rhombohedral zinc silicon nitride (ZnSiN₂) [No. 160], biaxial ε∥ = -3%, (0001) plane by HSE06@PBE => calculated smallest direct gap 2.408 eV
monoclinic Ge₂STe [No. 6], (001) biaxial strain, ε∥ = +2%, ε⊥ = 0 by GGA-PBE => calculated smallest direct gap 0.243 eV